First-principles data

Within r²SCAN, GaO$_{6}$RhTa (P4$_{2}$nm) is found to have an electron mass (in the ab plane) of 3.8 m_e.
Within r²SCAN, Pb5O4(SO4) (P21/c) is found to have an electron mass (at 6° from a) of 0.57 m_e, an electron mass (at 6° from the normal to the ab plane) of 0.87 m_e and an electron mass (along b) of 0.90 m_e.
Within r²SCAN, Ca$_{4}$N$_{4}$Np (C2/m) is found to have an electron mass (along b) of 1.6 m_e and an electron mass (along a) of 3.9 m_e.
Within r2SCAN+rVV10, Cu$_{2}$K$_{2}$PaTe$_{4}$ (C2/m) is found to have an electron mass (at 3° from c) of 0.61 m_e, an electron mass (along b) of 1.1 m_e and an electron mass (at 3° from the normal to the bc plane) of 6.2 m_e.
C22H16N2O2 (P-1) was studied in r2SCAN+rVV10, where its electron mass (at 21° from [1−10]) equals 1.8 m_e, its electron mass (at 7° from [110]) equals 2.7 m_e and its electron mass (at 2° from the normal to the ab plane) equals 20 m_e.
Within r2SCAN+rVV10, BiMgRbTe$_{3}$ (P2$_{1}$/m) is found to have an electron mass (along b) of 0.12 m_e, an electron mass (at 5° from a) of 0.57 m_e and an electron mass (at 5° from the normal to the ab plane) of 2.6 m_e.
Fr3Cl2F (P-3m1) was studied in r2SCAN+rVV10, where its electron mass (in the ab plane) equals 0.35 m_e and its electron mass (along c) equals 0.36 m_e.
AsNSr$_{3}$ (Imma) was studied in r2SCAN+rVV10, where its electron mass (along a) equals 0.37 m_e, its electron mass (along c) equals 0.38 m_e and its electron mass (along b) equals 0.55 m_e.
C$_{3}$H$_{3}$CsN$_{2}$O$_{3}$S (P2$_{1}$/c) was studied in r2SCAN+rVV10, where its electron mass (along b) equals 2.3 m_e and its electron mass (along c) equals 2.4 m_e.
Within r2SCAN+rVV10, Na3Ba2EuBiSb2 (Amm2) is found to have an electron mass (along a) of 0.11 m_e, an electron mass (along b) of 0.71 m_e and an electron mass (along c) of 1.4 m_e.
Within r²SCAN, KIn2F7 (Immm) is found to have an electron mass (along a) of 0.46 m_e, an electron mass (along b) of 0.52 m_e and an electron mass (along c) of 0.55 m_e.
Bi$_{2}$InNiO$_{6}$ (Pc) was studied in r2SCAN+U, where its electron mass (at 14° from a) equals 3.1 m_e, its electron mass (at 14° from the normal to the ab plane) equals 4.3 m_e and its electron mass (along b) equals 7.9 m_e.
Within r2SCAN+U, CaLaFeTiO6 (Pc) is found to have an electron mass (along b) of 2.5 m_e, an electron mass (along c) of 3.1 m_e and an electron mass (normal to the bc plane) of 21 m_e.
CsGeI$_{6}$Y (P312) was studied in r2SCAN+rVV10, where its electron mass (in the ab plane) equals 3.4 m_e and its electron mass (along c) equals 11 m_e.
Within r2SCAN+rVV10, CsRbS$_{3}$Si (C2/m) is found to have an electron mass (at 14° from [101]) of 0.74 m_e, an electron mass (along b) of 1.2 m_e and an electron mass (at 8° from [10−1]) of 4.0 m_e.
Within r2SCAN+rVV10, C$_{15}$H$_{18}$O$_{3}$S$_{2}$ (Cc) is found to have an electron mass (along b) of 7.3 m_e and an electron mass (along a) of 26 m_e.